DFT results

Formula, Symmetry, Case, Method, Remark, Surface EA [eV]
Ge7Si25, P1, "(110) surface, ending in Ge2Si6 over 8 Si, from the bulk band edges", r2SCAN meta-GGA, -, 4.21
orthorhombic barium strontium tin selenide BaSrSnSe₄(010), "Ama2, No. 40", "terminated by a half layer of Ba, with Se beneath, from the bulk band edges", HSE06 hybrid DFT, -, 1.98
RbOH, Cmc21, "(110) surface, ending in H over O, from the bulk band edges", r2SCAN meta-GGA, -, 0.30
hexagonal barium fluoride phosphate(112̄0), "P6₃/m, No. 176", "terminated by a half layer of Ba₄F₂, with O beneath, from the bulk band edges", r2SCAN meta-GGA, -, -0.47
orthorhombic In₅N₂PAs₂(100), "Imm2, No. 44", 7.8 Å thick, DFT-LDA, -, 4.54
NaCl-type cesium hydride(111), -, "terminated by a half layer of H, with Cs beneath, from the bulk band edges", HSE06 hybrid DFT, -, 1.50
orthorhombic KF·2H₂O(100), "Pmc2₁, No. 26", "terminated by 0.5 F (out of FH₂O), with H beneath, from the bulk band edges", r2SCAN+rVV10, -, 1.42
monoclinic barium manganese iron fluoride BaMnFeF₇(010), "P2₁/c, No. 14", "F-terminated, with F and Mn beneath, from the bulk band edges", r2SCAN+U, -, 5.13
KZnP, P-6m2, "(11-20) surface, 6.0 Å film", DFT (PBEsol), -, 2.80
monoclinic WSSe, "Pm, No. 6", "sheet, 2-layer stack", HISS, doubtful, 3.78
monoclinic calcium bismuth copper selenide CaBiCuSe₃(101̄), "P2₁/m, No. 11", "Ca-terminated, with Se beneath, from the bulk band edges", HSE06 hybrid DFT, -, 2.35
CaFe2O4-type BaDy₂S₄(100), -, "Ba-terminated, with S beneath, from the bulk band edges", HSE06 hybrid DFT, 4f levels left out, 2.25